Calculated properties

compound & space group & functional & result \\
\hline
tetragonal Ru2Si3 & P-4c2 & r2SCAN & volume of the unit cell 274.8 Å³; number of formula units Z 4; volume per atom 13.74 Å³ \\
PbHf$_{2}$Ge$_{9}$O$_{24}$ & P$\bar{3}$1m, trigonal & r2SCAN & volume of the unit cell 364.7 Å³; number of formula units Z 1 \\
CdMg$_{2}$OTe$_{2}$ & C222, orthorhombic & HSE06 & volume of the unit cell 273.0 Å³; number of atoms in the cell 12; volume per atom 22.75 Å³ \\
LaNiO$_{3}$ & R$\bar{3}$, rhombohedral & r2SCAN & volume of the unit cell (hexagonal axes, Z = 12) 690.0 Å³; volume per atom 11.50 Å³ \\
Sc3CuAu & P2/m & vdW-DF3-opt2 & volume of the unit cell 205.0 Å³; number of formula units Z 2 \\
In$_{3}$Ga$_{2}$As$_{4}$Sb & R3m, rhombohedral & optPBE-vdW & volume of the unit cell (hexagonal axes, 30 atoms) 869.5 Å³ \\
TiAu2Cd & Fm-3m & PBEsol & volume of the unit cell 276.3 Å³; number of atoms in the cell 16 \\
Na2Pd3O4 & Immm & MACE-MPA-0 (machine-learned potential) & volume of the unit cell 226.2 Å³; number of formula units Z 2 \\
NaInRuH6 & P312 & PBEsol & volume of the unit cell (9 atoms) 101.2 Å³ \\
double perovskite La$_{2}$FeCrO$_{6}$ & P2$_{1}$/c, monoclinic & r²SCAN+U & volume of the unit cell (Z = 2) 240.2 Å³ \\
Cu2ZnSnS4 & Pm & PET-OMat-S+D3(BJ) (machine-learned potential) & volume of the unit cell 156.7 Å³; number of atoms in the cell 8 \\
Th2MoN3 & Immm & r2SCAN & volume of the unit cell (12 atoms) 182.4 Å³ \\
SrBi4Ti4O15 & Cmc21 & HSE06 & volume of the unit cell (96 atoms) 1229 Å³ \\
Mg2Cd2TeSe3 & C2 & r²SCAN+rVV10 & volume of the unit cell 459.4 Å³; number of atoms in the cell 16 \\
Ga$_{3}$AlP$_{2}$Sb$_{2}$ & P3m1, trigonal & PET-MAD-S 1.6 (machine-learned potential) & volume of the unit cell 195.8 Å³; number of atoms in the cell 8; volume per atom 24.47 Å³ \\
GaMoF6 & R-3 & r²SCAN+U & volume of the unit cell (hexagonal axes, 24 atoms) 305.5 Å³ \\